{"compound": "monoclinic C₁₆H₁₆S₂", "space_group": "P2₁/c, #14", "method": "r2SCAN+rVV10", "V/N [A^3/atom]": 9.8}
{"compound": "Pd6AlTe", "space_group": "P4/mmm", "method": "r2SCAN meta-GGA", "Vzz at the Al nucleus [×10²¹ V/m²]": -0.19, "quadrupole asymmetry parameter for aluminum": 0.00, "Al NQCC (absolute value) [MHz]": 0.665, "maximum aluminum nuclear quadrupole resonance (NQR) frequency [MHz]": 0.200, "Vzz at the Te nucleus [×10²¹ V/m²]": 14.4, "quadrupole asymmetry parameter for tellurium": 0.00}